{"compound": "carbon diselenide", "space_group": "Pa-3", "method": "MACE-MPA-0 (machine-learned potential)", "remark": "doubtful: it includes the strain energy of another functional's geometry", "E − E(R-3c) [meV per atom]": 880.3}